Q: What does r²SCAN give for hexagonal ErInO3?
A: The Fröhlich coupling α of the electrons is 1.50, the binding of the electrons' large polaron is 98.4 meV, the mass of the electrons' large polaron is 0.496 mₑ, the mean energy of the longitudinal polar phonons is 64 meV, the electronic permittivity behind the polarons is 4.07 and the static permittivity behind the polarons is 12.7.